Crystal  Space group  Method  Remark  Result
MoHg₂Se₂  P6₃/mmc  HSEsol  -  volume of the unit cell (Z = 2) 217.9 Å³
RuCo₂Si₆  P-3m1  LDA  -  unit cell volume 117.4 Å³; number of atoms in the cell 9
H₂GaCl₅  P1  HSE06+D3(BJ)  -  cell volume V (8 atoms) 188.3 Å³
BiBa₂Rb₂Sb  P-4m2  PBEsol  -  conventional cell volume 580.9 Å³; number of formula units Z 2
NbTaSrBa₃O₉  P3m1  r2SCAN  -  unit cell volume (Z = 1) 234.7 Å³
lead zirconate  R-3  HSE06  doubtful: it relaxed to a cell whose proportions differ from the given one's by over 8%  unit cell volume (hexagonal axes, 30 atoms) 571.4 Å³
WCs₃O₃F₃  R3  Hartree-Fock  -  conventional cell volume (hexagonal axes, Z = 3) 703.2 Å³
SrPt2Zn4  P42/mnm  PBEsol  -  unit cell volume 242.4 Å³; number of formula units Z 2
InLiF₄  Pbcn  r2SCAN  -  unit cell volume 276.7 Å³; number of formula units Z 4
CrTlCs₂F₆  Fm-3m  PBEsol  -  cell volume (Z = 4) 754.1 Å³; volume per atom 18.85 Å³
Li₆NCl₃  P-3m1  TPSS  -  unit cell volume (10 atoms) 143.1 Å³
NbYCa₂O₆  Cc  MACE-MPA-0 (machine-learned potential)  -  unit cell volume 622.2 Å³; number of atoms in the cell 40; volume per atom 15.55 Å³
Bi₂Te  P-3m1  HSE06  -  volume of the conventional unit cell 319.2 Å³; number of formula units Z 3; volume per atom 35.47 Å³
CsIF6  R-3  PBEsol  -  cell volume (hexagonal axes, 24 atoms) 471.3 Å³
Ba2YbReO6  Fm-3m  r2SCAN  -  unit-cell volume (40 atoms) 580.0 Å³; volume per atom 14.50 Å³
Al₂InIr₃  P4/mmm  r2SCAN+rVV10  -  unit-cell volume (6 atoms) 86.63 Å³
VTaN₂  P3m1  LDA  -  unit cell volume 45.58 Å³; number of atoms in the cell 4
Cr₅O₁₂  R-3c  r2SCAN+U  -  cell volume (hexagonal axes) 1533 Å³; number of atoms in the cell 102
magnesium antimonide  P-3m1  r2SCAN+rVV10  -  cell volume V (Z = 1) 129.6 Å³; volume per atom 25.92 Å³
Mg2HgZn2Se5  R3m  r2SCAN  -  conventional cell volume (hexagonal axes) 762.1 Å³; number of formula units Z 3
B₄NAs₃  Amm2  SevenNet-0 (machine-learned potential)  -  cell volume V (16 atoms) 194.9 Å³
SrCaNi2Zn  Imm2  AM05  -  volume of the conventional unit cell (Z = 2) 198.3 Å³
rutile tungsten dioxide  P4₂/mnm  PBEsol  -  cell volume V (6 atoms) 65.65 Å³
cesium hexachlororuthenate(IV)  Fm-3m  PET-OMat-S (machine-learned potential)  -  cell volume V 1172 Å³; number of atoms in the cell 36
SnCdRb₂Te₄  I-42m  PBEsol  -  cell volume V 562.4 Å³; number of formula units Z 2; volume per atom 35.15 Å³
GaPO4  Pnma  LDA  -  cell volume V (Z = 4) 247.6 Å³; volume per atom 10.32 Å³
Al₂FeLiO₆  C2/m  PET-OMat-S+D3(BJ) (machine-learned potential)  not the ground state  volume of the conventional unit cell (20 atoms) 199.9 Å³
Fe3Co4Ge  P4/mmm  HSE06  -  conventional cell volume (8 atoms) 94.36 Å³
Mg₆Pb₂Se₄Te₃S  Fmm2  r2SCAN  -  unit cell volume 1999 Å³; number of formula units Z 4
InSbSe₄  P2/m  vdW-DF3-opt2  -  unit cell volume 148.9 Å³; number of formula units Z 1
As₇P  P1  vdW-DF2  -  unit-cell volume (8 atoms) 219.3 Å³
IrCs₃H₆  Fm-3m  SevenNet-l3i5+D3(BJ) (machine-learned potential)  -  volume of the unit cell (40 atoms) 724.9 Å³; volume per atom 18.12 Å³